First-principles data

With r²SCAN+rVV10 with HSE06 band edges, we obtain for Se vacancy in Ag2In2SeS3 [C2] (in the growth that favours it most) (remark: further charges may be stable) a defect formation energy E^f for a mid-gap Fermi level of 1.75 eV.
With r²SCAN with HSE06 band edges, we obtain for Cr on Ti's site in Ba2TiO4 [P21/c] (in the growth that favours it most) (remark: Its formation energy is below zero at every Fermi level, so either the crystal takes up this defect in bulk, or a competing phase that would limit it isn't listed) a defect formation energy E^f for a mid-gap Fermi level of -0.14 eV.
Calculations on F_Se in ScSiSe3 [R-3] (in the growth regime where the defect forms most readily) with r²SCAN+rVV10 with HSE06 band edges yield a defect formation energy E^f for a mid-gap Fermi level of 1.34 eV.
With r²SCAN with HSE06 band edges, we obtain for O on N's site in Ca3Ga2N4 [C2/c] (site 8f at 0.16 0.08 0.57, in the growth that favours it most) a defect formation energy E^f for a mid-gap Fermi level of 1.27 eV.
With r²SCAN with HSE06 band edges, we obtain for Co on Ga's site in GaAl3O6 [R-3] (in the growth that favours it most) a defect formation energy E^f for a mid-gap Fermi level of 0.19 eV.
With r²SCAN+rVV10 with HSE06 band edges, we obtain for Vac_Te in SnHgAg2TeSe3 [Cm] (in the growth regime where the defect forms most readily) (remark: further charges may be stable) a defect formation energy E^f for a mid-gap Fermi level of 1.31 eV.
With r²SCAN+rVV10 with HSE06 band edges, we obtain for N_Te in Mg3Te2Se [Cc] (Wyckoff position 4a at (0.39, 0.25, 0.64), chemical potentials most favourable to the defect) (remark: further charges may be stable) a defect formation energy E^f for a mid-gap Fermi level of 1.52 eV.
With r²SCAN+rVV10 with HSE06 band edges, we obtain for La_Ca in anti-K2NiF4-type Ca4Sb2O (crystallographic site 4e at (0, 0, 0.17), synthesis conditions most favoring the defect) a defect formation energy E^f for a mid-gap Fermi level of -0.27 eV.
With r²SCAN with HSE06 band edges, we obtain for Vac_Se in stannite GaZn2CuSe4 [I-42m] (in the growth regime where the defect forms most readily) a defect formation energy E^f for a mid-gap Fermi level of 2.32 eV.
Calculations on Pr_Sc in Sc2TeSe2 [Immm] (in the growth regime where the defect forms most readily) with r²SCAN+rVV10 with HSE06 band edges yield a defect formation energy E^f for a mid-gap Fermi level of 0.83 eV.
With r²SCAN+rVV10 with HSE06 band edges, we obtain for Se_i in Sb2Se3 [C2/m] (in the growth regime where the defect forms most readily) a defect formation energy E^f for a mid-gap Fermi level of 1.11 eV.
Calculations on S_As in GeSi2As3 [C2/m] (Wyckoff position 4i (0.33, 0, 0.33), at the chemical potential limit that most favours the defect) with r²SCAN+rVV10 with HSE06 band edges yield a defect formation energy E^f for a mid-gap Fermi level of 1.14 eV.
Calculations on Be vacancy in wurtzite BeO [P63mc] (in the growth that favours it most) with r²SCAN with HSE06 band edges (remark: further charges may be stable) yield a defect formation energy E^f for a mid-gap Fermi level of -0.23 eV.
With r²SCAN+rVV10 with HSE06 band edges, we obtain for Vac_Ca in barium calcium aluminum phosphide (Ba2CaAl2P4) [C2/m] (in the growth regime where the defect forms most readily) (remark: further charges may be stable) a defect formation energy E^f for a mid-gap Fermi level of 2.57 eV.
Calculations on Ca_Na in sodium platinum hydride (Na2PtH6) [Fm-3m] (reservoirs: phases into which the host would decompose) with r²SCAN with HSE06 band edges yield a defect formation energy E^f for a mid-gap Fermi level of -1.18 eV.
Calculations on Sn_Na in potassium sodium tin phosphide (K3Na2SnP3) [Cmce] (Wyckoff 8d, x = 0.24, y = 0, z = 0, optimal growth conditions for forming this defect) with r²SCAN+rVV10 with HSE06 band edges yield a defect formation energy E^f for a mid-gap Fermi level of 1.08 eV.